Computed values

1. Ca2ScTaO6 (P4/mmm, tetragonal): SevenNet-0 (machine-learned potential) unit cell volume 131.8 Å³, number of atoms in the cell 10
2. Mg3Sc6Hf2Ti (Cmmm, orthorhombic): HISS+SOC unit cell volume 557.9 Å³, number of formula units Z 2
3. ReWMo2O12 (Imm2, orthorhombic): PET-MAD-S 1.6 (machine-learned potential) unit cell volume 443.7 Å³, number of formula units Z 2
4. Mg2ZnIn (P4/mmm, tetragonal): r²SCAN unit cell volume 80.20 Å³, number of atoms in the cell 4
5. ordered Mg0.5Zn1.5Pt (P6/mmm, hexagonal): r²SCAN unit cell volume (6 atoms) 96.63 Å³
6. Mg2SiTe4 (I-42m, tetragonal): r²SCAN unit cell volume (Z = 2) 486.2 Å³
7. Ba2SmCu3O6 (P4/mmm): r²SCAN unit cell volume (Z = 1) 178.8 Å³, volume per atom 14.90 Å³
8. ordered Na0.5Li0.5Br (P4/mmm, tetragonal): LDA unit cell volume (4 atoms) 87.57 Å³
9. AlGaAsSb (Pm): LDA unit cell volume 201.2 Å³, number of formula units Z 2
10. SnGe2Si5 (Cm, monoclinic): GFN1-xTB (tight binding) unit cell volume 377.7 Å³, number of formula units Z 2
11. Al3AsSb2 (Imm2, orthorhombic): GGA-PBEsol unit cell volume 323.1 Å³, number of formula units Z 2, volume per atom 26.92 Å³
12. Zn2MnO3 (Cm, monoclinic): r²SCAN+U unit cell volume (Z = 4) 295.7 Å³